First-principles data

| Formula | Space group | Case | Functional | Remark | Result |
|---|---|---|---|---|---|
| CrEr3S6 | #58 | - | r2SCAN | - | electron effective mass m* 0.46 mₑ |
| SrPd2In | R-3m | - | r2SCAN | - | absorption cross section per unit volume of a small sphere in water from 400 to 700 nm 32 μm²/μm³; absorption cross section per unit volume of a small sphere in water from 700 to 1350 nm 8.4 μm²/μm³ |
| ZnPd3Ca2Ge4 | #115 | - | r2SCAN | - | average Bader charge of Ca 1.43 e; average Bader charge of Pd -0.81 e; average Bader charge of Zn 0.15 e; average Bader charge of Ge -0.15 e |
| GaFe2MoN | #123 | - | r2SCAN | - | unscreened Drude plasma energy 3.43 eV; minimum Drude plasma frequency over polarization directions 2.99 eV; lowest plasmon energy 20.85 eV; solar absorptance of an opaque sample 45 %; visible light transmission (VLT) through a 10 nm film 21 %; hyperbolic spectral bandwidth Δ(ħω) 0.00 eV |
| C10H16Cl2N4O8 | #2 | - | r2SCAN+rVV10 | - | B0 18 GPa |
| PbFeRuZr | #216 | - | r2SCAN | - | cell volume per atom 16.5 Å3/atom |
| Cs5TlSc2B4O12 | #1 | temperature: 300 | r2SCAN | - | largest eigenvalue of κ_lat (r2SCAN, phonon BTE, T = 300 K) 0.59 W/m-K; mean κ_lat at 300 K with no phonon–isotope scattering (r2SCAN phonon BTE) 0.52 W/m-K; four-phonon (4ph) share of scattering among the phonons responsible for heat transport at 300 K from the Peierls–Boltzmann equation in r2SCAN 20.5 %; mean free path above which phonons carry half of the heat at 300 K (Boltzmann transport, r²SCAN) 9.8 nm; r2SCAN phonon thermal conductivity in the a direction at 300 K from Boltzmann transport theory 0.56 W/m-K; b-axis κl at T = 300 K obtained by solving the BTE with the r²SCAN functional 0.58 W/m-K |
| Bi2Rh2NbY | #31 | - | r2SCAN | - | largest phonon frequency in the Brillouin zone 248 cm^-1; maximum ωLO(Γ) 248 cm^-1; arithmetic mean of the phonon frequencies 142 cm^-1; Debye temp. (from avg. phonon frequency) 273 K; largest phonon band gap 0 cm^-1; vibrational zero-point energy 26.4 meV atom⁻¹ |
| AlInPd2Ba | #67 | La at the Ba position (La_Ba), substitution level 1/6 | N12 | doubtful: it includes the strain energy of another functional's geometry | substitution energy E_sub -0.93 eV |
| V5NbHf2S12 | #1 | ε_biax = +1.2% in the (001) plane | r2SCAN | - | lowest zone-center optical phonon frequency (negative if imaginary) 67.04 cm^-1 |
| HgRbCsCl4 | #11 | - | r2SCAN+rVV10 | - | average Bader charge of Cs 0.88 e; average Bader charge of Rb 0.87 e; average Bader charge of Hg 0.81 e; average Bader charge of Cl -0.64 e |
| AgCaSe2 | #123 | - | SevenNet-l3i5 (machine-learned potential) | - | lowest zone-center optical phonon frequency (negative if imaginary) 42.89 cm^-1 |
| La3Pt7Si4 | C2/m | - | r2SCAN | - | number of 3p electrons per silicon atom in filled states 2.8; DOS-weighted average of E − EF over occupied Si 3p states -4.01 eV |
| EuFrBr3 | #63 | - | r2SCAN+rVV10 shifted to the HSE06 gap | - | refractive index in the long-wavelength limit 1.74; electronic contribution to the dielectric constant 3.03; n at 589 nm 1.78; long-wavelength Δn 0.029; birefringence Δn at 589 nm 0.041; V-number 24 |
| AgBO2 | Cc | interstitial O | r2SCAN with HSE06 band edges | further charges may be stable | number of unpaired electrons in the -1 charge state 1; number of unpaired electrons in the -2 charge state 0.00 |
| InZnAgY | #216 | - | r2SCAN | - | Fermi-level density of states 0.28 per eV per atom |
| PN2H | #19 | - | r2SCAN | - | average Bader volume of P 3.3 Å^3; average Bader volume of N 16.2 Å^3; average Bader volume of H 3.0 Å^3 |
| Cr4MgS8 | #166 | - | r2SCAN | - | cell volume per atom 18.3 Å3/atom |
| RbMn3O6 | C2/m | - | r2SCAN+U | - | electron effective mass for density of states calculations 4.3 mₑ; conduction band effective density of states Nc at 300 K 2.3e+20 per cm³; energy separation to the next conduction band of the same spin 0.16 eV; effective mass of holes 26 mₑ; density of states effective mass of holes 24 mₑ; VB effective density of states at 300 K 3e+21 per cm³ |
| VRhSe4 | #31 | - | r2SCAN+rVV10 | - | Rh 4d partial density of states at the Fermi level per eV per Rh atom 0.055; V 3d partial density of states at the Fermi level per eV per V atom 0.62; Se 4p partial density of states at the Fermi level per eV per Se atom 0.17 |
| YRhGa3 | Pm-3m | - | r2SCAN | - | EFG tensor eigenvalue Vzz for Y 7.55 ×10²¹ V/m²; asymmetry parameter η of the Y EFG tensor 0.00; EFG tensor eigenvalue Vzz for Rh 6.20 ×10²¹ V/m²; asymmetry parameter η of the Rh EFG tensor 0.00 |
| Hg0.0625Mg0.9375S/Si0.09375Ge0.90625 heterojunction, (110) orientation, at the in-plane lattice constant of Ge | - | - | HSE06 + spin-orbit coupling | this method failed a lab check: barrier for electrons | conduction band offset of Si0.09375Ge0.90625 with respect to Hg0.0625Mg0.9375S -0.126 eV |
| FrAgSnCl2F4 | C2 | +1.6% biaxial strain in the (001) plane | PBEsol | - | E(ε) − E(0) 1.126 meV atom⁻¹; mean in-plane stress σ∥ (positive = tensile) 0.422 GPa |
| AuLaO2 | #194 | - | HSE06 | - | calculated direct band gap 3.84 eV; calculated SOC-corrected band gap 3.46 eV |